## Mn₃Sn [Fm3̄m]
r²SCAN results
total magnetic moment per atom: 0.84 μ_B/atom